monoclinic Br2 Cd1 F1 K1 in No. 11
functional: DFT (PBEsol)
unit-cell volume: 279.4 Å³
number of atoms in the cell: 10

orthorhombic Sc2 Ti1 Zn3 in No. 65
functional: MACE-MPA-0 (machine-learned potential)
unit-cell volume: 208.2 Å³
number of atoms in the cell: 12

hexagonal Mo1 P2 in No. 187
functional: DFT (PBEsol)
unit-cell volume: 47.90 Å³
number of formula units Z: 1

Ta4MoFe3 in Pmmm
functional: r2SCAN meta-GGA
unit-cell volume (8 atoms): 119.4 Å³
volume per atom: 14.93 Å³

orthorhombic Ge1 Sb2 Zn1 in No. 51
functional: r²SCAN+rVV10
unit-cell volume: 224.5 Å³
number of atoms in the cell: 8
volume per atom: 28.06 Å³

SrAg4Sb2 in R-3m
functional: r2SCAN meta-GGA
unit-cell volume (hexagonal axes, 21 atoms): 494.6 Å³

tetragonal Cs1 Sc2 Te2 Th1 in No. 123
functional: r2SCAN meta-GGA
unit-cell volume (6 atoms): 183.5 Å³

hexagonal Al3 Lu1 Ni2 in No. 191
functional: DFT (PBE)
unit-cell volume: 280.8 Å³
number of formula units Z: 3

tetragonal Co1 Cs5 O2 Se1 in No. 123
functional: DFT (PBEsol)
unit-cell volume (9 atoms): 314.8 Å³

triclinic Ca2 Hf2 Lu6 Te15 in No. 2
functional: r2SCAN meta-GGA
unit-cell volume (Z = 1): 836.3 Å³
volume per atom: 33.45 Å³

delta′-NbN in P63/mmc
functional: HSE12s
unit-cell volume: 41.49 Å³
number of atoms in the cell: 4
volume per atom: 10.37 Å³

cubic Mg1 Ru2 in No. 227
functional: DFT (PBEsol)
unit-cell volume: 374.2 Å³
number of formula units Z: 8

trigonal Ag5 B2 Ti2 in No. 164
functional: r2SCAN meta-GGA
unit-cell volume (Z = 1): 131.4 Å³

orthorhombic B4 V3 in No. 71
functional: r2SCAN meta-GGA
unit-cell volume (14 atoms): 118.2 Å³

monoclinic Co1 Cr1 In2 O6 in No. 14
functional: r²SCAN+U
unit-cell volume (20 atoms): 203.8 Å³

rhombohedral Ir1 Rb1 S2 in No. 160
functional: DFT (PBEsol)
unit-cell volume (hexagonal axes): 247.9 Å³
number of atoms in the cell: 12

NpCo2Ge2 in I4/mmm
functional: HSE12s
remark: doubtful
unit-cell volume (10 atoms): 173.9 Å³

rhombohedral Co1 Cu1 Ni2 in No. 166
functional: PET-OMat-S (machine-learned potential)
unit-cell volume (hexagonal axes, Z = 3): 132.1 Å³
volume per atom: 11.01 Å³

rhombohedral Al2 C2 N1 O2 Sc3 in No. 166
functional: r2SCAN meta-GGA
unit-cell volume (hexagonal axes): 346.5 Å³
number of atoms in the cell: 30

orthorhombic Ge1 Nb1 Ti1 in No. 46
functional: DFT (PBEsol)
unit-cell volume: 194.1 Å³
number of atoms in the cell: 12

rhombohedral As3 Ga1 In4 Sb2 in No. 160
functional: DFT (PBE)
unit-cell volume (hexagonal axes): 940.7 Å³
number of atoms in the cell: 30

trigonal B3 Ga2 La1 O9 in No. 150
functional: r2SCAN meta-GGA
unit-cell volume: 152.2 Å³
number of atoms in the cell: 15

Ir2PdZn6 in P-31m
functional: r2SCAN meta-GGA
unit-cell volume: 123.0 Å³
number of formula units Z: 1

tetragonal Se1 Te1 Zr2 in No. 99
functional: r2SCAN meta-GGA
unit-cell volume: 92.52 Å³
number of atoms in the cell: 4

orthorhombic Co1 Ni1 Si2 Ti2 in No. 26
functional: r²SCAN+rVV10
unit-cell volume: 153.4 Å³
number of atoms in the cell: 12

Ta2VMoS8 in Pmm2
functional: PBE+D3(BJ)
unit-cell volume: 214.7 Å³
number of formula units Z: 1
volume per atom: 17.89 Å³

rhombohedral Al3 C2 N1 in No. 166
functional: r2SCAN meta-GGA
unit-cell volume (hexagonal axes): 377.3 Å³
number of formula units Z: 6
volume per atom: 10.48 Å³

AlO(OH) in Pmn21
functional: r2SCAN meta-GGA
unit-cell volume: 56.40 Å³
number of formula units Z: 2

cubic Ba1 Mg1 in No. 221
functional: r2SCAN meta-GGA
unit-cell volume: 84.10 Å³
number of atoms in the cell: 2

hexagonal Sc5 Sn3 in No. 193
functional: B3LYP
unit-cell volume: 381.8 Å³
number of formula units Z: 2

tetragonal Ba1 Cl1 F1 in No. 129
functional: DFT (PBEsol)
unit-cell volume (6 atoms): 134.9 Å³

monoclinic As1 Bi1 S3 in No. 14
functional: r²SCAN+rVV10
unit-cell volume (20 atoms): 504.0 Å³